Calculated properties

formula	space group	system	theory	remark	result
CdBeSe2	I-42d	-	r2SCAN	-	density ρ 5.23 g cm⁻³; decomposition energy (negative if stable) 28 meV per atom; cohesive energy 3.31 eV/atom
ordered Mg0.5Cd0.5As2	P2221	-	r2SCAN	-	shear modulus μ 21 GPa; elastic modulus 55 GPa
SnTi3	Pm-3m	-	PBEsol	-	average volume per atom 17 Å3/atom
C7Br9N	Fdd2	-	HSE06+D3(BJ)	-	theoretical VBM–CBM gap 4.0 eV
MgO2F2	C2/m	-	r²SCAN+rVV10 shifted to the HSE06 gap	-	refractive index extrapolated to infinite wavelength 1.39; high-frequency relative permittivity 1.93; index of refraction at 589 nm 1.40; optical birefringence (λ → ∞) 0.144; 589 nm birefringence 0.148; Abbe number (νd) 51
K2GeSe3	P-1	-	r²SCAN+rVV10	-	C44 12.6 GPa; C55 6.4 GPa; C66 5.2 GPa; C14 2.0 GPa; C15 -2.7 GPa; C16 -2.6 GPa
Na3TeF	Pm-3m	-1.6% biaxial strain in the (001) plane	r²SCAN+D3(BJ)	-	average volume per atom 19 Å3/atom
β-yttrium borohydride	-	Y_i defect	r²SCAN with HSE06 band edges	further charges may be stable	no-phonon line energy for electron trapping by the defect in charge state +3 3.34 eV; Franck–Condon relaxation energy on electron trapping by the +3 charge state 0.74 eV; average phonon energy ⟨ħω⟩ for electron trapping at a defect of charge +3 79 meV; classical activation energy for non-radiative electron capture by a centre of charge +3 2.30 eV; emission maximum assuming radiative electron capture by a center of charge +3 2.60 eV; photoluminescence linewidth at 300 K for recombination of a conduction-band electron with the defect in charge state +3 0.60 eV
Ir(111)/W-terminated WC(0001) interface	-	-	r²SCAN+rVV10	this method failed its lab check	W_sep 6.26 J/m²; min(W_sep, 2γ_metal) 5.81 J/m²; contact angle 0 deg
PdCoCuO4	Imma	600 K	r²SCAN+U	-	lattice heat conductivity 8.5 W/(m K); isotopically pure lattice thermal conductivity 8.6 W/(m K); lattice thermal conductivity at a grain size of 100 nm 5.6 W/(m K); lattice contribution to the thermal diffusivity 2.3 mm²/s; ρc_v 3.73 MJ/(m³ K); mode-heat-capacity-weighted average anharmonic linewidth as a percentage of frequency 2.2
strontium nitrate (Sr(NO3)2)	Pa-3	Li_i defect, in equilibrium with the competing phases the host would decompose into	r²SCAN with HSE06 band edges	further charges may be stable	formation energy ΔEf with the Fermi level at the center of the bandgap 0.64 eV
NaKTe	Pnma	v_Na defect, growth conditions most conducive to defect formation	r²SCAN+rVV10 with HSE06 band edges	further charges may be stable	formation energy ΔEf with the Fermi level at the center of the bandgap 0.14 eV
CuSbS	Pmn21	-	r2SCAN	-	θD^el 234.8 K
CuTe(001)/Zn2V2O7(110) stack	-	-	r²SCAN+rVV10	-	smallest cross-interface atomic separation 3.27 Å; interface dipole Δ -0.45 eV
ordered K0.25Li0.75BO2	R-3	-	r2SCAN	-	square root of the per-axis mean-square displacement (MSD) of K at 0 K 0.060 Å; square root of the per-axis mean-square displacement (MSD) of Li at 0 K 0.085 Å; square root of the per-axis mean-square displacement (MSD) of B at 0 K 0.052 Å; square root of the per-axis mean-square displacement (MSD) of O at 0 K 0.056 Å
osmium ditelluride (OsTe2)	Pnnm	-	r2SCAN	-	average Bader charge of Os -0.18 e; average Bader charge of Te 0.09 e
Zn5Au	Cm	-	r2SCAN	-	worst-axis resistivity scaling figure of merit ρ0 × λ 12.1 ×10⁻¹⁶ Ω m²
oxide argyrodite Li6O5PBr	-	-	r2SCAN	signs depend on the cell's orientation	piezoelectric tensor component e14 0.55 C/m²
BiHgOS	C2	-	PBEsol	-	K0 38 GPa
Ba3SrCa2S6	C2/m	-	r²SCAN+rVV10	-	E_above_hull 43 meV per atom; cohesive energy 5.05 eV/atom; density ρ 3.78 g cm⁻³
Y4ScSe4	I4/m	-	SevenNet-l3i5 (machine-learned potential)	without LO-TO splitting	maximum zone-center phonon frequency (no LO-TO splitting) 216 cm-1
BiPbO2Cl	Cmcm	-	r2SCAN	-	principal component of the electric field gradient at the oxygen site 3.18 ×10²¹ V/m²; electric field gradient asymmetry η at the oxygen nucleus 0.96; absolute value of the nuclear quadrupole coupling constant of oxygen 1.97 MHz; highest NQR transition frequency for O 0.525 MHz; principal component of the electric field gradient at the chlorine site 0.50 ×10²¹ V/m²; electric field gradient asymmetry η at the chlorine nucleus 0.15
Ca2B6O11	P21/c	Li on Ca's site, site 4e at 0.42 0.16 0.64, in the growth that favours it most	r²SCAN with HSE06 band edges	further charges may be stable	defect formation energy of the 0 charge state for EF at the valence band edge 1.49 eV; defect formation energy of the -1 charge state for EF at the valence band edge 3.23 eV
ordered Ba0.25Sr0.75ZrO3	Pm	holes	r²SCAN with spin–orbit coupling	-	S (900 K, doping 1e+18 cm⁻³) 881 μV/K; S (900 K, doping 1e+19 cm⁻³) 683 μV/K; S (900 K, doping 1e+20 cm⁻³) 485 μV/K; S (900 K, doping 1e+21 cm⁻³) 287 μV/K